Calculated properties

With MACE-MPA-0 (machine-learned potential), we obtain for TiMnSb (P4/nmm, No. 129) a unit cell volume of 104.4 Å³ and a number of atoms in the cell of 6.
Calculations on Sr2Bi2O2S3 (C2/m) with r2SCAN+rVV10 yield a unit cell volume (18 atoms) of 404.1 Å³.
Calculations on SrPd₂Zn₅ (Immm, No. 71) with DFT (r2SCAN) yield a unit cell volume of 294.1 Å³ and a number of atoms in the cell of 16.
Calculations on Hg2Zn5S7 (R3m) with DFT (r2SCAN) yield a unit cell volume (hexagonal axes) of 893.2 Å³ and a number of formula units Z of 3.
Calculations on MoO2 (R3m) with optB88-vdW yield a unit cell volume (hexagonal axes) of 102.8 Å³ and a number of atoms in the cell of 9.
With DFT (r2SCAN), we obtain for Bi₂GeTeO₈ (P2/c, No. 13) a unit cell volume (Z = 2) of 328.6 Å³.
Calculations on Tl4F3Br (Pmmm) with SevenNet-l3i5 (machine-learned potential) yield a unit cell volume of 215.6 Å³, a number of formula units Z of 1 and a volume per atom of 26.95 Å³.
Calculations on Zn₄HgSeTe₄ (Cm, No. 8) with PET-OMat-S (machine-learned potential) yield a unit cell volume of 594.6 Å³ and a number of formula units Z of 2.
Calculations on CoPd2IrGe8 (C2) with PET-OMat-S (machine-learned potential) yield a unit cell volume of 402.6 Å³ and a number of atoms in the cell of 24.
With PET-OMat-S (machine-learned potential), we obtain for Rh₂Ni₃ (I4/mmm, No. 139) a unit cell volume (10 atoms) of 122.1 Å³ and a volume per atom of 12.21 Å³.
With DFT (PBEsol), we obtain for BeTe (F-43m) a unit cell volume (8 atoms) of 176.3 Å³.
Calculations on Ba2Sr3Au2O8 (Fmm2) with DFT (r2SCAN) yield a unit cell volume of 968.5 Å³ and a number of atoms in the cell of 60.
Calculations on InAlSb₂ (P-4m2, No. 115) with DFT (LDA) yield a unit cell volume of 124.9 Å³ and a number of formula units Z of 1.
With DFT (PBEsol), we obtain for YDS (Y₂Si₂O₇) (Fd-3m, No. 227) a unit cell volume (Z = 8) of 884.6 Å³.
Calculations on VPd₂Zn (Cmmm, No. 65) with DFT (PBEsol) yield a unit cell volume of 109.4 Å³, a number of formula units Z of 2 and a volume per atom of 13.67 Å³.
Calculations on AlSi₃₁O₆₄ (C2, No. 5) with DFT (r2SCAN) yield a unit cell volume of 2780 Å³ and a number of formula units Z of 2.
Calculations on BaMgGeSe₄ (Ama2, No. 40) with r2SCAN+rVV10 yield a unit cell volume (Z = 4) of 822.6 Å³.
With DFT (r2SCAN), we obtain for hafnium(IV) silicate (HfSiO₄) (C2/m, No. 12) a unit cell volume (24 atoms) of 267.4 Å³ and a volume per atom of 11.14 Å³.
With DFT (PBEsol), we obtain for HfTiV₂O₈ (Cmmm, No. 65) a unit cell volume of 252.8 Å³ and a number of formula units Z of 2.
With r2SCAN+rVV10, we obtain for NaAgS (Cmcm, No. 63) a unit cell volume (12 atoms) of 243.5 Å³.
Calculations on Cd4HgSSe4 (R3m) with hybrid DFT (HSE06) yield a unit cell volume (hexagonal axes, 30 atoms) of 850.9 Å³.
Calculations on NaCd₂InS₄ (Pmm2, No. 25) with DFT (r2SCAN) yield a unit cell volume of 209.6 Å³ and a number of atoms in the cell of 8.
With DFT (LDA), we obtain for La₂RhPd (P4/mmm, No. 123) a unit cell volume of 88.58 Å³ and a number of atoms in the cell of 4.
With BEEF-vdW, we obtain for HgCd₃S₃Se (R3m, No. 160) a unit cell volume (hexagonal axes) of 669.2 Å³ and a number of atoms in the cell of 24.
Calculations on germanium carbide (GeC) (P-6m2, No. 187) with GFN1-xTB (tight binding) yield a unit cell volume (Z = 1) of 22.67 Å³.
With PET-OMAD-S (machine-learned potential), we obtain for hcp strontium (P6₃/mmc, No. 194) a unit cell volume (2 atoms) of 104.2 Å³.
Calculations on CsNaS (P4/nmm, No. 129) with PET-MAD-S 1.6 (machine-learned potential) yield a unit cell volume (Z = 2) of 179.4 Å³ and a volume per atom of 29.90 Å³.
Calculations on nickel polonide (NiPo) (P6₃/mmc, No. 194) with DFT (r2SCAN) yield a unit cell volume (Z = 2) of 80.72 Å³ and a volume per atom of 20.18 Å³.
Calculations on MgNi2Ga (P4/mmm) with SOGGA yield a unit cell volume of 49.73 Å³ and a number of atoms in the cell of 4.
Calculations on MgIrNiGa (I-4m2, No. 119) with BEEF-vdW (remark: doubtful: it relaxed to a cell whose proportions differ from the given one's by over 8%) yield a unit cell volume (Z = 2) of 112.3 Å³ and a volume per atom of 14.03 Å³.
Calculations on Pb₂AlSbO₆ (Fm-3m, No. 225) with r2SCANh yield a unit cell volume (40 atoms) of 476.4 Å³.
With DFT (PBEsol), we obtain for Y2RhH2 (I4/mmm) a unit cell volume of 145.6 Å³ and a number of atoms in the cell of 10.